Simulation summary

At the revPBE+D3 level, Ce$_{7}$Ni$_{3}$ [P6$_{3}$mc, hexagonal] (remark: it relaxed far from the starting structure) shows a Ce spin moment of 0.00 μ_B. At the B3LYP level, CeB$_{4}$ [P4/mbm, tetragonal] shows a Ce spin moment of 0.91 μ_B. At the PBE+D3 level, CeVO$_{4}$ [I4$_{1}$/amd, tetragonal] shows a Ce spin moment of 0.71 μ_B.